Computed values

| crystal | symmetry | functional | result |
|---|---|---|---|
| Be3 Ru1 | I4/mmm | DFT (r2SCAN) | unit cell volume (Z = 2) 74.80 Å³ |
| Br2 S1 Zr4 | R3m | DFT (r2SCAN) | cell volume (hexagonal axes, 21 atoms) 494.6 Å³ |
| Co1 Zn5 Zr1 | P4/mmm | DFT (r2SCAN) | unit cell volume (Z = 1) 109.1 Å³ |
| Cs2N2F | C2/m | AM05 | unit-cell volume 247.8 Å³; number of formula units Z 2; volume per atom 24.78 Å³ |
| As1 Ga4 In2 N2 Sb3 | P1 | DFT-PBEsol | volume of the unit cell 267.8 Å³; number of atoms in the cell 12 |
| chalcopyrite CuGaTe$_{2}$ | I-42d | PET-OMat-S (machine-learned potential) | unit cell volume (16 atoms) 451.3 Å³; volume per atom 28.21 Å³ |
| BaLaBi | I4/mmm | DFT-PBEsol | unit cell volume 457.5 Å³; number of atoms in the cell 12 |
| Cs4 S1 Se1 | P4/mmm | MS-B86bl | conventional cell volume 306.8 Å³; number of formula units Z 1 |